1. AlPd4MgSc2 (R-3m): r²SCAN Bader partial charge averaged over Sc sites 1.64 e, Bader partial charge averaged over Mg sites 1.56 e, Bader partial charge averaged over Pd sites -1.53 e, Bader partial charge averaged over Al sites 1.29 e
2. AuTl2Cl4 (P4/mmm): r²SCAN+rVV10 shifted to the HSE06 gap computed onset–gap separation (E_onset − E_gap) 0.04 eV, energy at which direct absorption first reaches 10 per micrometre 1.79 eV, direct absorption coefficient at 589 nm 0.18 per μm, η_max of an ideal 0.5 μm thick solar cell (direct transitions only) 10.5 %
3. CaZr2TeO8 (Cmmm): r²SCAN shifted to the HSE06 gap index of refraction along a at a wavelength of 589 nm 1.98, n (E ∥ b, λ = 589 nm) 1.94, refractive index nc at 589 nm 2.05
4. BeMgS2 (I-42d), interstitial H (H_i): HSE (-1/+1) transition level above the valence band 2.36 eV, (-1/+1) transition level below the conduction band 1.82 eV
5. InCu3BaS4 (Ama2), In 3d5/2 XPS peak: HSE EB measured from E_VBM 441.73 eV
6. PuSrCs2O4 (P2/m): r²SCAN+U E_hull 0.0 meV/atom, ρ 6.85 g cm⁻³
7. FeCuYBaO5 (P4mm): r²SCAN+U Pugh's ratio B/G 1.89, longitudinal acoustic velocity 5.86 km/s, transverse speed of sound 3.26 km/s, mean sound velocity vm 3.63 km/s, θD 462 K, minimal lattice thermal conductivity (k_min) 1.3 W/mK
8. MgZn7O8 (Cm): r²SCAN specific heat c at T = 300 K 0.521 kJ/(kg K)
9. LaCaSr2Se4 (P2/m): r²SCAN+rVV10 shear modulus 34.1 GPa, elastic modulus (E) 84.7 GPa, transverse contraction ratio 0.24, ρ 4.88 g cm⁻³, K 55.1 GPa, AU 1.1
10. a-O0.6La0.4, interstitial Au (Au_i): HSE (remark: this method missed its lab check; a learned potential made the glass; only 2 of 4 sites gave a value) σ[ε_vert(+1→+2) − E_VBM] over sites 0.16 eV
11. GaCo6Mn5 (P-3m1), (01-12)-oriented surface: r²SCAN work function Φ 4.1 eV
12. Ba2CuSi2O7 (P-421m): r²SCAN bulk modulus B0 93 GPa
13. NiPdSi (P4/nmm): HSE elastic modulus C33 358.0 GPa, elastic modulus C44 90.68 GPa, Poisson's ratio (Voigt–Reuss–Hill average) 0.331, longitudinal acoustic velocity (polycrystalline average) 5.969 km/s, polycrystalline shear wave velocity 2.998 km/s, θD from elastic constants 431.9 K
14. ordered Mg0.75Zn0.25S0.75Te0.25 (R3m): GGA-PBEsol average electron effective mass 0.25 mₑ
15. cubic Hf3N4 (I-43d): r²SCAN + SOC intrinsic σ/τ at 600 K 3.3e-05 ×10¹⁸ per Ω m s, intrinsic σ/τ at 900 K 0.0035 ×10¹⁸ per Ω m s
16. CaCsICl2 (P4/mmm): r²SCAN+rVV10 EFG tensor eigenvalue Vzz for Cs 3.10 ×10²¹ V/m², asymmetry parameter η of the Cs EFG tensor 0.00, magnitude of the Cs quadrupole coupling constant 0.257 MHz, highest Cs NQR frequency 0.055 MHz, EFG tensor eigenvalue Vzz for Ca 2.04 ×10²¹ V/m², asymmetry parameter η of the Ca EFG tensor 0.00